First-principles data

Y6In3PN2 (space group C2/m) / DFT-r2SCAN / mean distance from the Y site to its 3 nearest neighbours: 2.538 Å